Task: estimate the DFT (r2SCAN) result for InPt6La2B (No. 166).
Answer: electronic density of states at the Fermi level N(EF) 0.21 per eV per atom

Task: estimate the DFT (r2SCAN) result for Bi2Pd7Ca (No. 139).
Answer: electronic density of states at the Fermi level N(EF) 0.23 per eV per atom

Q: What does DFT (r2SCAN) give for CaBi2RuO8 (P2/m)?
A: The electronic density of states at the Fermi level N(EF) is 0.031 per eV per atom.

Q: What does DFT (r2SCAN) give for CaYNi2 (Amm2)?
A: The electronic density of states at the Fermi level N(EF) is 0.61 per eV per atom.